First-principles data

V2MoRu in P4/mmm was studied in DFT-r2SCAN, where its standard entropy at 298.15 K equals 104.44 J/(mol K).